Computed values

lanthanum gold oxide LaAuO (space group P4/nmm, No. 129)
functional: SevenNet-l3i5+D3(BJ) (machine-learned potential)
energy of formation: -2.18 eV per atom

magnesium molybdenum oxide Mg6Mo2O9 (space group C2/m, No. 12)
functional: r2SCAN+U
energy of formation: -2.69 eV per atom

C10H11N3O2S (space group Cc, No. 9)
functional: r2SCAN+rVV10
energy of formation: -0.17 eV per atom

SrMnO3 (space group Pm-3m)
functional: r²SCAN
energy of formation: -2.59 eV per atom

SnGe3C (space group Imm2, No. 44)
functional: MACE-MPA-0 (machine-learned potential)
energy of formation: 0.38 eV per atom

L12 Zr3Al
functional: BEEF-vdW
energy of formation: -0.30 eV per atom

intermetallic Fe6AlGa (space group P4/mmm, No. 123), 1 + 1 superlattice
functional: PET-OMat-S (machine-learned potential)
energy of formation: -0.14 eV per atom

Ba2MgS2BrCl (space group I4mm, No. 107)
functional: GGA-PBEsol
energy of formation: -2.09 eV per atom

aluminum indium oxide Al7InO12 (space group Pm, No. 6)
functional: SevenNet-0 (machine-learned potential)
energy of formation: -2.65 eV per atom

Na2Be4(B2O5)(BO3)2 (space group P1, No. 1)
functional: r2SCAN+D4
energy of formation: -2.72 eV per atom

lanthanum nickel copper germanide La2NiCuGe2 (space group P-6m2, No. 187)
functional: PET-OMat-S (machine-learned potential)
energy of formation: -0.69 eV per atom

silver hydrogen phosphate (space group P3_112, No. 151)
functional: r²SCAN
energy of formation: -1.36 eV per atom

KTl2AgF8 (space group Pmmm)
functional: r²SCAN
energy of formation: -2.05 eV per atom

sodium silver thallium chloride NaAg2TlCl6 (space group R3, No. 146)
functional: LDA
energy of formation: -0.96 eV per atom

YbB4 (space group P4/mbm)
functional: r²SCAN
energy of formation: -0.58 eV per atom

intermetallic Fe2CoSn3 (space group Cmmm, No. 65)
functional: r²SCAN
energy of formation: 0.09 eV per atom